First-principles data

AgCuSbO4 [Imma, #74]
functional: r²SCAN+U
magnetic moment per formula unit: 1.00 μB

NbRuWTe6 [P-62c]
functional: r²SCAN+rVV10
remark: the magnetic order is undecided
net moment per formula unit: 0.00 μB

KAu2As [P4/nmm]
functional: DFT-r2SCAN
total magnetic moment: 0.00 μB/formula unit

Mg2HgF6 [P-31m, #162]
functional: DFT-r2SCAN
total moment μ_tot: 0.00 μB per formula unit

LuGaCl [P-3m1, #164]
functional: r²SCAN+rVV10
total spin moment per formula unit: 0.00 μB

Na3CoB3O7 [P-1, #2]
functional: PBE+U
remark: another spin order may be lower
net magnetic moment: 3.00 μB per formula unit

CoNi2Rh3Al6 [Pm, #6]
functional: DFT-HSE06
remark: another spin order may be lower
net magnetic moment: 0.96 μB/formula unit

K2LiV3F12 [R-3m, #166]
functional: PBE+U
remark: another spin order may be lower
magnetic moment: 5.99 μB/formula unit